First-principles data

[DFT-HSE06] Rb2PtAl2S5 [Imm2, No. 44]: computed band gap = 2.75 eV
[mBJ] cubic CsSrCl3 (remark: doubtful): hole mass (harmonic mean over directions) = 3.175 m_e